DFT results

B2 Cr1 Li1 O5 (P-1, triclinic) by r²SCAN+U -> unit cell volume (18 atoms) 166.5 Å³